First-principles data

1. Hf2Pt4Sb4Zr [I-42m, No. 121], n-type conduction: HSE06 + spin-orbit coupling peak thermoelectric power factor per relaxation time at 300 K 17 ×10¹⁰ W/(m K² s), peak thermoelectric power factor per relaxation time at 600 K 48 ×10¹⁰ W/(m K² s), peak thermoelectric power factor per relaxation time at 900 K 74 ×10¹⁰ W/(m K² s)
2. half-Heusler ErPtSb, n-type conduction: r²SCAN + spin-orbit coupling (remark: The undoped crystal's own electrons and holes change the coefficient by 10 μV/K or more up to 10¹⁸ per cm³ at 600 K and up to 10¹⁹ at 900 K, and the second set's often at heavier doping and lower temperature too. Those values hang on the gap, and on giving electrons and holes the same relaxation time. In the DFT code and without spin-orbit coupling, HSE06 gives these bands a gap of 0.67 eV) peak thermoelectric power factor per relaxation time at 300 K 22 ×10¹⁰ W/(m K² s), peak thermoelectric power factor per relaxation time at 600 K 72 ×10¹⁰ W/(m K² s), peak thermoelectric power factor per relaxation time at 900 K 120 ×10¹⁰ W/(m K² s)
3. thallium(I) hexafluoroarsenate [R-3, No. 148], hole carriers: r²SCAN + spin-orbit coupling peak thermoelectric power factor per relaxation time at 300 K 22 ×10¹⁰ W/(m K² s), peak thermoelectric power factor per relaxation time at 600 K 28 ×10¹⁰ W/(m K² s), peak thermoelectric power factor per relaxation time at 900 K 28 ×10¹⁰ W/(m K² s)
4. Mg3MoO6 [R-3, No. 148], hole carriers: HSE06 + spin-orbit coupling (remark: The holes are so heavy that they may hop rather than move in bands, which the calculation assumes) peak thermoelectric power factor per relaxation time at 300 K 14 ×10¹⁰ W/(m K² s), peak thermoelectric power factor per relaxation time at 600 K 19 ×10¹⁰ W/(m K² s), peak thermoelectric power factor per relaxation time at 900 K 21 ×10¹⁰ W/(m K² s)
5. GaNbO6Sr2 [I4/m, No. 87], hole carriers: HSE06 + spin-orbit coupling peak thermoelectric power factor per relaxation time at 300 K 29 ×10¹⁰ W/(m K² s), peak thermoelectric power factor per relaxation time at 600 K 60 ×10¹⁰ W/(m K² s), peak thermoelectric power factor per relaxation time at 900 K 78 ×10¹⁰ W/(m K² s)
6. delafossite-type copper tantalum nitride, n-type conduction: r²SCAN + spin-orbit coupling (remark: The undoped crystal's own electrons and holes change the coefficient by 10 μV/K or more up to 10¹⁸ per cm³ at 600 K and up to 10¹⁹ at 900 K, and the second set's often at heavier doping and lower temperature too. Those values hang on the gap, and on giving electrons and holes the same relaxation time. r2SCAN usually makes a gap too narrow. HSE06 gives these bands a gap of 1.45 eV) peak thermoelectric power factor per relaxation time at 300 K 28 ×10¹⁰ W/(m K² s), peak thermoelectric power factor per relaxation time at 600 K 62 ×10¹⁰ W/(m K² s), peak thermoelectric power factor per relaxation time at 900 K 97 ×10¹⁰ W/(m K² s)
7. CaO10S3 [P2_1/c, No. 14], hole carriers: HSE06 + spin-orbit coupling (remark: The holes are so heavy that they may hop rather than move in bands, which the calculation assumes) peak thermoelectric power factor per relaxation time at 300 K 3.3 ×10¹⁰ W/(m K² s), peak thermoelectric power factor per relaxation time at 600 K 3.2 ×10¹⁰ W/(m K² s), peak thermoelectric power factor per relaxation time at 900 K 3.0 ×10¹⁰ W/(m K² s)
8. F8LaSb [P2_1/m, No. 11], n-type conduction: r²SCAN + spin-orbit coupling peak thermoelectric power factor per relaxation time at 300 K 4.0 ×10¹⁰ W/(m K² s), peak thermoelectric power factor per relaxation time at 600 K 10 ×10¹⁰ W/(m K² s), peak thermoelectric power factor per relaxation time at 900 K 15 ×10¹⁰ W/(m K² s)
9. RbOH·H2O [Cmc2_1, No. 36], n-type conduction: HSE06 + spin-orbit coupling peak thermoelectric power factor per relaxation time at 300 K 2.8 ×10¹⁰ W/(m K² s), peak thermoelectric power factor per relaxation time at 600 K 7.8 ×10¹⁰ W/(m K² s), peak thermoelectric power factor per relaxation time at 900 K 14 ×10¹⁰ W/(m K² s)
10. tin hexathiohypodiphosphate [Pc, No. 7], hole carriers: r²SCAN + spin-orbit coupling peak thermoelectric power factor per relaxation time at 300 K 16 ×10¹⁰ W/(m K² s), peak thermoelectric power factor per relaxation time at 600 K 26 ×10¹⁰ W/(m K² s), peak thermoelectric power factor per relaxation time at 900 K 28 ×10¹⁰ W/(m K² s)
11. O5Sc2Se [P2_1/c, No. 14], hole carriers: HSE06 + spin-orbit coupling (remark: The holes are so heavy that they may hop rather than move in bands, which the calculation assumes) peak thermoelectric power factor per relaxation time at 300 K 6.6 ×10¹⁰ W/(m K² s), peak thermoelectric power factor per relaxation time at 600 K 12 ×10¹⁰ W/(m K² s), peak thermoelectric power factor per relaxation time at 900 K 13 ×10¹⁰ W/(m K² s)
12. C18H24CdN10O6 [P-1], electrons: HSE06 + spin-orbit coupling (remark: The electrons are so heavy that they may hop rather than move in bands, which the calculation assumes) peak thermoelectric power factor per relaxation time at 300 K 1.3 ×10¹⁰ W/(m K² s), peak thermoelectric power factor per relaxation time at 600 K 0.95 ×10¹⁰ W/(m K² s), peak thermoelectric power factor per relaxation time at 900 K 0.69 ×10¹⁰ W/(m K² s)